DFT results

Formula, Space group, Theory, Result
VRhTe, F-43m, GGA-PBEsol, conventional cell volume (Z = 4) 223.2 Å³; volume per atom 18.60 Å³
zinc orthogermanate, Imma, HSE06, conventional cell volume 293.2 Å³; number of atoms in the cell 28; volume per atom 10.47 Å³
Ti2NiB2, Cmmm, r²SCAN, conventional cell volume (10 atoms) 104.6 Å³
AuHg2GaTe4, I-42m, GGA-PBEsol, conventional cell volume (Z = 2) 511.0 Å³
ZrNiCuSi2, I-4m2, GGA-PBEsol, conventional cell volume 136.8 Å³; number of atoms in the cell 10; volume per atom 13.68 Å³
Na3Au, Fm-3m, LDA, conventional cell volume 346.3 Å³; number of formula units Z 4
TiRuO4, Cmmm, r²SCAN, conventional cell volume 126.6 Å³; number of formula units Z 2
Ba6Sr8Ca, R-3, GGA-PBEsol, "conventional cell volume (hexagonal axes, 45 atoms) 2450 Å³"
VWCu2, Cmmm, HISS+SOC, conventional cell volume 105.3 Å³; number of atoms in the cell 8
Y3Ru3GeAs2, P-62m, r²SCAN, conventional cell volume 164.1 Å³; number of atoms in the cell 9
AlGaAs2, Pmn2_1, GGA-PBEsol, conventional cell volume 183.9 Å³; number of formula units Z 2; volume per atom 22.99 Å³
Ge3Si5, Pm, GFN1-xTB (tight binding), conventional cell volume 182.8 Å³; number of atoms in the cell 8; volume per atom 22.85 Å³